First-principles data

When HfGa2 (Cmmm) is calculated with DFT (r2SCAN), the calculated bandgap is 0.0 eV.
When C13H18N2OS (Cc) is calculated with r2SCAN+rVV10 shifted to the HSE06 gap, the refractive index at 589 nm for light polarized at 22° to a is 1.71, the refractive index along the b axis at 589 nm is 1.83 and the refractive index n for 589 nm light polarised at 43° to the c axis is 1.93.
When Pb_Bi in BiCdS2Br (C2/m) (optimal growth conditions for forming the defect) is calculated with r2SCAN with HSE06 band edges (remark: further charges may be stable), the defect formation enthalpy with the Fermi energy at midgap is 0.47 eV.
We ran r2SCAN+rVV10 with HSE06 band edges on P-4m2 InGaSb2(001) [zincblende (100)] on F-43m GaSb(100), fit 2 (remark: not checked against measurements) and found that its valence-band edge of InGaSb2 above that of GaSb is 0.08 eV and its conduction-band edge of InGaSb2 above that of GaSb is -0.42 eV.
When a self-trapped electron in Ba(N3)2 (barium azide) (P2_1/m) is calculated with DFT (r2SCAN), the polaron stabilization energy is 1.02 eV, the level depth from the CBM (E_CBM − E) is 3.13 eV, the structural distortion energy ΔE_dist is 2.11 eV and the hopping energy barrier E_hop is 0.54 eV.
When lammerite (Cu3(AsO4)2) (P21/c) is calculated with hybrid DFT (HSE06), the calculated bandgap is 3.9 eV.
We ran hybrid DFT (HSE06) on LiFeBO3 (P1) and found that its calculated smallest valence-to-conduction band separation at the same k-point is 3.39 eV.
We ran DFT (r2SCAN) on BiGaO3 (Cm) (remark: without LO-TO splitting) and found that its ω_max(Γ) is 650 cm^-1.
We ran r2SCAN+rVV10 with HSE06 band edges on a cubic BAs(110)/monoclinic V2O5(001) heterostructure and found that its valence-band edge of BAs above that of V2O5 is 2.16 eV and its conduction-band edge of BAs above that of V2O5 is 1.08 eV.
When the (210) face of La9Co2Bi9 (I4/mmm) is calculated with DFT-PBEsol, the surface energy per unit area is 0.7 J/m2.
When TiAl2 (Cmmm) is calculated with DFT (r2SCAN), the incompressibility is 118 GPa.
We ran PET-OMAD-S (machine-learned potential) on BaAs3 (C2/m) (+2% strain along [001], no Poisson relaxation) and found that its strain energy is 1.945 meV atom⁻¹ and its axial stress under uniaxial loading (tensile positive) is 1.116 GPa.
When CsNI (C2/m) is calculated with r2SCAN+rVV10 shifted to the HSE06 gap, the refractive index at 589 nm for light polarized almost perpendicular to the bc plane is 1.59, the refractive index along the b axis at 589 nm is 1.62 and the refractive index n for 589 nm light polarised at 5° to the c axis is 1.66.
When Y3Se2SF3 (R32) is calculated with DFT (r2SCAN), the D_calc is 5.322 g cm⁻³, the nearest-neighbor distance averaged over all atoms is 2.510 angstrom, the length of lattice vector a is 6.844 angstrom, the length of lattice vector c is 11.86 angstrom, the avg. distance from Se to its 12 NNs is 3.020 angstrom and the avg. distance from S to its 12 NNs is 3.014 angstrom.
When AlN (aluminum nitride) (Fm-3m) ((001) plane strained biaxially by +2.4%, remaining dimensions unchanged) is calculated with hybrid DFT (HSE06), the calculated bandgap is 5.4 eV. In experiments on unstrained AlN (wurtzite, P63mc), the band gap is 6.2 eV (298 K).
We ran r2SCAN shifted to the HSE06 gap on CaTi5O11 (Pnma) and found that its refractive index in the long-wavelength limit is 2.18, its high-frequency dielectric constant ε∞ is 4.73, its refractive index n (λ = 589 nm) is 2.25, its Δn(λ → ∞) is 0.026, its birefringence (λ = 589 nm) is 0.035 and its Abbe coefficient is 23.